| Formula | Symmetry | Functional | Density of states at the Fermi level [per eV per atom] |
|---|---|---|---|
| Ca3Zn9Si2 | No. 71 | DFT (r2SCAN) | 0.37 |
| Sr2Zn3Al5 | No. 72 | DFT (r2SCAN) | 0.34 |